Simulation summary

Te1−xOx (x = 0.067) (space group P3121, No. 152), randomly substituted solid solution; r2SCAN+rVV10 (remark: The cell didn't keep the structure that is given, since its atoms moved up to 0.9 Å from their sites, so its values are those of a distorted form); volume 33.1 A^3/atom
Al3Ge2IrY3 (space group P-62m, No. 189); r2SCAN meta-GGA; volume 19.7 A^3/atom
BaSr2Zn2 (space group C2/c); r2SCAN meta-GGA; volume 39.1 A^3/atom
BaBeN3Np (space group P-1, No. 2); r2SCAN meta-GGA; volume 15.9 A^3/atom
NbSi4Ti2V (space group Pmmm, No. 47), -3% biaxial strain in the (010) plane; PET-OMat-S (machine-learned potential); volume 14.2 A^3/atom
S6Se4Sn3Zr2 (space group P3m1, No. 156); r2SCAN+D3(BJ); volume 24.0 A^3/atom
Pd12VZr3 (space group P4/mmm, No. 123); r2SCAN meta-GGA; volume 15.7 A^3/atom
Br2H2Si (space group C2/c, No. 15), at 6 GPa; rVV10; volume 16.4 A^3/atom